First-principles data

## orthorhombic RbTlH2 [Cmcm, orthorhombic]
r²SCAN results
cell volume (Z = 4): 390.2 Å³

## rock-salt CdTe [Fm-3m, cubic]
TPSS results
cell volume (8 atoms): 226.5 Å³

## tetragonal MnNi3Co3Pt [P4mm, tetragonal]
GGA-PBEsol results
unit cell volume (8 atoms): 90.43 Å³
volume per atom: 11.30 Å³

## TiTaRu4Al2 [P4/mmm]
LAK results
unit cell volume: 117.6 Å³
number of atoms in the cell: 8
volume per atom: 14.70 Å³